Computed values

When HgCd3Se4 (space group P-43m) is calculated with r2SCAN+rVV10 (remark: without LO-TO splitting), the highest phonon wavenumber at q = 0 (without LO–TO splitting) is 186 cm-1. We ran HSE06 hybrid DFT on the (111) surface of Ca5CoO6 (space group C2/m) (ending in Ca2O2 over CaCoO2, from the bulk band edges) and found that its surface electron affinity (EA) is 0.24 eV. When Mg2NiPd (space group Fm-3m) is calculated with r2SCAN meta-GGA, the magnetization is 0.048 T and the spin polarisation P(E$_{F}$) is -5 %. When CdSc4Ir2 (space group R-3m) is calculated with HSE03, the N(E) within ~0.2 eV of E$_{F}$ is 0.534 states/eV per atom. We ran HSE06 hybrid DFT on a neutral Ge vacancy (4-fold site) in Sr2Ni4AlGe3 (space group P-4m2) (30-atom cell) and found that its N(E) within ~0.4 eV of E$_{F}$ is 0.491 states/eV per atom. When P-62m Pd2Si(11-21) on Pm-3m ScPd3(111) is calculated with r2SCAN+rVV10, the work of separation (WoS) is 3.48 J/m2, the shortest film–substrate distance is 2.29 Å and the V$_{CPD}$ is 0.56 eV. When Ba$_{3}$SrSi$_{2}$S$_{8}$ (space group C2) is calculated with HSE06 hybrid DFT, the lowest zone-center optical phonon frequency (negative if imaginary) is 46.59 cm-1. We ran HSE06 hybrid DFT on Zr$_{2}$B (space group R3m) and found that its calculated energy gap is 0.00 eV. When SnI$_{2}$O$_{6}$F$_{2}$ (space group P2$_{1}$) is calculated with r2SCAN+rVV10, the mean Sn Bader volume is 9.6 Å3, the mean I Bader volume is 15.2 Å3, the mean O Bader volume is 15.2 Å3 and the mean F Bader volume is 13.9 Å3. We ran r2SCAN meta-GGA on V$_{3}$S$_{4}$ (space group P6$_{3}$/m) and found that its 400–700 nm absorption cross section per volume of a sphere in water in the small-particle limit is 12 μm²/μm³ and its 700–1350 nm absorption cross section per volume of a sphere in water in the small-particle limit is 5.0 μm²/μm³. We ran SevenNet-0+D3(BJ) (machine-learned potential) on the (010) facet of K$_{2}$AuCoO$_{4}$ (space group Amm2) (4.4 Å film) and found that its γ$_{surf}$ is 0.32 J/m2. When ZnSnP$_{2}$ (space group P$\bar{4}$m2) is calculated with r2SCAN meta-GGA, the single-crystal elastic constant C11 is 143 GPa, the single-crystal elastic constant C12 is 27.0 GPa, the single-crystal elastic constant C13 is 54.6 GPa, the single-crystal elastic constant C33 is 112 GPa, the single-crystal elastic constant C44 is 56.8 GPa and the single-crystal elastic constant C66 is 29.7 GPa.